Compound & Symmetry & Method & Net moment per formula unit [μB] \\
\hline
AuInO2 & No. 166 & r²SCAN+rVV10 & 0.00 \\